{"formula": "LaBiCu2O2Se2", "sg": "P4mm", "case": "Se vacancy, site 1a at 0 0 0.48, in the growth that favours it most", "xc": "r2SCAN with HSE06 band edges", "remark": "further charges may be stable", "ΔHf (EF = E_VBM + Eg/2) [eV]": 1.66}
{"formula": "Y4GeAs2", "sg": "I-42d, tetragonal", "xc": "r²SCAN", "N(EF) [per eV per atom]": 0.55}
{"formula": "Ca6Zn5Ga", "sg": "Cmmm", "xc": "r²SCAN", "hyperbolic window width [eV]": 0.00, "average interband ε₂ between 800 and 2500 nm": 17}
{"formula": "Mg3SnSe4", "sg": "I-42m, tetragonal", "xc": "HSE06", "calculated direct band gap [eV]": 2.34, "calculated energy gap including spin-orbit interaction [eV]": 1.55, "calculated minimum direct band gap with spin-orbit coupling [eV]": 2.28}
{"formula": "MgScCu2", "sg": "Fm-3m, cubic", "xc": "PET-OMat-S (machine-learned potential)", "formation energy per atom [eV atom⁻¹]": -0.22}
{"formula": "CrTaS4", "sg": "P2/m, monoclinic", "xc": "r2SCAN+rVV10", "Drude plasma energy ħΩ_p [eV]": 0.50, "Fermi-surface rms average of vF [×10⁵ m/s]": 2.20, "ρ0 × λ [×10⁻¹⁶ Ω m²]": 475, "smallest principal plasma frequency [eV]": 0.23, "largest principal plasma frequency [eV]": 0.73, "figure of merit ρλ along the optimal transport axis [×10⁻¹⁶ Ω m²]": 262}
{"formula": "Rh2MoO6", "sg": "P42/mnm, tetragonal", "xc": "r²SCAN", "Drude plasma energy ħΩ_p [eV]": 1.15, "Fermi-surface rms average of vF [×10⁵ m/s]": 1.45, "ρ0 × λ [×10⁻¹⁶ Ω m²]": 62.6, "smallest principal plasma frequency [eV]": 1.11, "largest principal plasma frequency [eV]": 1.24, "figure of merit ρλ along the optimal transport axis [×10⁻¹⁶ Ω m²]": 51.4}
{"formula": "HP2-silicon disulfide", "xc": "r²SCAN", "mean atoms-in-molecules (AIM) charge on Si [e]": 2.68, "mean atoms-in-molecules (AIM) charge on S [e]": -1.34}
{"formula": "LaMo(PO4)2", "sg": "P-3m1, trigonal", "xc": "r2SCAN+U", "lanthanum electric field gradient (Vzz) [×10²¹ V/m²]": -20.1, "asymmetry parameter η of the La EFG tensor": 0.00, "La quadrupolar coupling constant CQ (absolute value) [MHz]": 100, "highest NQR transition frequency for La [MHz]": 21.5, "molybdenum electric field gradient (Vzz) [×10²¹ V/m²]": -4.02, "asymmetry parameter η of the Mo EFG tensor": 0.02}
{"formula": "tetragonal copper aluminum disulfide (110) with a tetragonal copper gallium sulfide (110) overlayer", "xc": "r2SCAN+rVV10 with dielectric-dependent hybrid r2SCAN band edges", "remark": "this method missed its lab check", "conduction band offset of CuGaS2 with respect to CuAlS2 [eV]": -0.73}
{"formula": "HfRuIrAl", "sg": "F-43m, cubic", "xc": "HSEsol", "calculated lowest direct band-gap energy E_dir [eV]": 0.704, "harmonic mean of the directional hole effective masses [m_e]": 0.133}
{"formula": "Cs3HoY2Se6", "sg": "C2/m", "xc": "HSE06", "remark": "4f levels left out", "calculated direct band gap [eV]": 3.07}
{"formula": "rhombohedral bismuth telluride", "case": "at a temperature of 300 K", "xc": "r2SCAN+rVV10", "phonon frequency at which cumulative κ_lat reaches 50% of the total [cm⁻¹]": 27, "phonon frequency at which cumulative κ_lat reaches 90% of the total [cm⁻¹]": 89}
{"formula": "CrAlSi", "sg": "Fdd2, orthorhombic", "xc": "r²SCAN", "formation energy per atom [eV atom⁻¹]": -0.18}
{"formula": "Sc2Ga2Al3", "sg": "C2/m, monoclinic", "xc": "r²SCAN", "ρλ product along the least favorable axis [×10⁻¹⁶ Ω m²]": 21.3}
{"formula": "Y6MoO12", "sg": "R-3", "case": "Y vacancy", "xc": "HSE06", "(2+/+) level relative to the valence band maximum [eV]": 1.19, "(2+/+) level's depth below the conduction band minimum [eV]": 2.67, "(+/3−) level relative to the valence band maximum [eV]": 1.73, "(+/3−) level's depth below the conduction band minimum [eV]": 2.12}
{"formula": "CaLaSb", "sg": "I4/mmm, tetragonal", "xc": "r2SCAN+rVV10", "Drude plasma energy ħΩ_p [eV]": 2.27, "Fermi-surface rms average of vF [×10⁵ m/s]": 3.74, "ρ0 × λ [×10⁻¹⁶ Ω m²]": 36.2, "smallest principal plasma frequency [eV]": 0.98, "largest principal plasma frequency [eV]": 2.70, "figure of merit ρλ along the optimal transport axis [×10⁻¹⁶ Ω m²]": 25.6}
{"formula": "amorphous TaAlHfOx (Ta:Al:Hf = 40:31:29)", "xc": "r2SCAN+rVV10", "remark": "a learned potential made the glass; this method failed its lab check; its conductivities tend to be low", "thermal conductivity (Allen-Feldman, 100 K) [W/(m K)]": 0.353, "thermal conductivity (Allen-Feldman, 150 K) [W/(m K)]": 0.494, "thermal conductivity (Allen-Feldman, 200 K) [W/(m K)]": 0.601, "thermal conductivity (Allen-Feldman, 250 K) [W/(m K)]": 0.683, "thermal conductivity (Allen-Feldman, 400 K) [W/(m K)]": 0.823, "thermal conductivity (Allen-Feldman, 500 K) [W/(m K)]": 0.870}
{"formula": "stannite Cu2CdSnTe4", "case": "substitutional Al impurity at the Cd site, site fraction 1/4", "xc": "MACE-MPA-0 (machine-learned potential)", "ΔE_sub [eV]": 0.08}
{"formula": "RbHgFe2Br8", "sg": "P-1, triclinic", "xc": "r2SCAN+U+rVV10", "electron density-of-states effective mass [m_e]": 12, "conduction band effective density of states Nc at 300 K [cm⁻³]": 1e+21, "spacing of the two lowest conduction bands in the spin channel of the CBM [eV]": 0.01, "mh* [m_e]": 33, "DOS effective mass m*_DOS (holes) [m_e]": 12, "effective density of states at the valence band edge at 300 K [cm⁻³]": 1.1e+21}
{"formula": "La2TaS6", "sg": "P21/c, monoclinic", "xc": "r²SCAN", "Ta quadrupolar coupling constant CQ (absolute value) [MHz]": 1064, "highest NQR transition frequency for Ta [MHz]": 224}
{"formula": "CrWMoO6", "sg": "P-31c, trigonal", "xc": "r2SCAN + spin-orbit coupling", "μ₀M_spin [T]": 0.70}
{"formula": "GaHTe", "sg": "Cm, monoclinic", "xc": "r2SCAN+rVV10", "hole effective mass at 20° from the normal to the ab plane [m_e]": 1.6, "hole mass along the b-axis [m_e]": 2.2, "effective mass of holes at 20° to the a-axis [m_e]": 2.3}
{"formula": "PdPtAg2", "sg": "R3m, rhombohedral", "xc": "r²SCAN", "Drude plasma energy ħΩ_p [eV]": 6.58, "Fermi-surface rms average of vF [×10⁵ m/s]": 7.68, "ρ0 × λ [×10⁻¹⁶ Ω m²]": 9.31, "smallest principal plasma frequency [eV]": 5.28, "largest principal plasma frequency [eV]": 7.14, "figure of merit ρλ along the optimal transport axis [×10⁻¹⁶ Ω m²]": 7.68}
{"formula": "BaNiF6", "sg": "R-3m", "case": "element: F", "xc": "GGA-PBEsol", "mean σ_iso(¹⁹F) [ppm]": 419, "intersite ¹⁹F chemical shielding spread [ppm]": 0}
{"formula": "In2Ga2AsBi3", "sg": "Pmm2", "xc": "r²SCAN", "remark": "without LO-TO splitting", "highest-frequency Γ mode without LO–TO splitting [cm⁻¹]": 207}
{"formula": "BiPdSbO6", "sg": "P312, trigonal", "case": "at a temperature of 300 K", "xc": "r²SCAN", "lattice thermal conductivity κL of an individual 100 nm crystallite along the a axis [W/(m K)]": 5.5, "intragrain lattice thermal conductivity along b for a grain size of 100 nm [W/(m K)]": 5.5, "κL ∥ c (within one 100 nm grain) [W/(m K)]": 4.2}
{"formula": "amorphous AlNbHfOx (Al:Nb:Hf = 66:27:7)", "xc": "r2SCAN+rVV10", "remark": "a learned potential made the glass; this method failed its lab check; its conductivities tend to be low", "κ at 300 K in the Allen-Feldman model [W/(m K)]": 1.13, "Dth at 300 K [mm²/s]": 0.457}
{"formula": "ZnPt2AuO6", "sg": "Cmmm, orthorhombic", "xc": "r²SCAN", "perceptual lightness L*": 60, "a* value": -4, "CIELAB yellow-blue coordinate b*": -5, "C* (CIELAB color)": 7}
{"formula": "ZrRhAu", "sg": "I4mm", "xc": "r²SCAN", "theoretical density [g/cm^3]": 12.29, "mean nearest-neighbor separation [Å]": 2.793, "unit-cell edge length a [Å]": 3.446, "lattice parameter c [Å]": 8.897, "average Zr-site bond length (14 nearest neighbors) [Å]": 3.031}
{"formula": "GaHf4S8", "sg": "R-3m, rhombohedral", "xc": "r²SCAN", "perceptual lightness L*": 58, "a* value": 2, "CIELAB yellow-blue coordinate b*": -12, "C* (CIELAB color)": 12}
{"formula": "Mg2GaSi", "sg": "Amm2, orthorhombic", "case": "under uniaxial strain of -2.25% in the [100] direction", "xc": "GGA-PBEsol", "average volume per atom [Å^3/atom]": 18.8}